First-principles data

Sc₂MgB₆ (Cmmm) / r²SCAN / net magnetic moment: 0.00 μB per formula unit
BaLa₂ZrO₆ (R3̄) / r²SCAN / net magnetic moment: 0.00 μB per formula unit
MnO₃Cl (Cmc2₁) / GGA-PBE / net magnetic moment: 0.00 μB per formula unit
MnAuGa (P6₃/mmc) / vdW-DF (remark: other calculations of this phase find no net moment) / net magnetic moment: 3.53 μB per formula unit
SmUN₂ (P4/mmm) / r²SCAN (remark: 4f moments left out) / net magnetic moment: 0.00 μB per formula unit
Y2FeAu (P4/mmm) / r²SCAN+SOC (remark: doubtful; other calculations of this phase find no net moment) / net magnetic moment: 1.4 μB per formula unit
indium oxybromide (Pmmn) / r²SCAN+rVV10 / net magnetic moment: 0.00 μB per formula unit
Cu₂CdGeTe₂S₂ (C2) / HSE / net magnetic moment: 0.00 μB per formula unit
LiNb2B6 (P6/mmm) / r²SCAN / net magnetic moment: 0.00 μB per formula unit
Ca₂MgO₃ (P3̄m1) / r²SCAN / net magnetic moment: 0.00 μB per formula unit
MgCd₃O₄ (Pmn2₁) / r²SCAN / net magnetic moment: 0.00 μB per formula unit
FePt2Cu (P4/mmm) / GGA-PBEsol (remark: not the ground state) / net magnetic moment: 3.96 μB per formula unit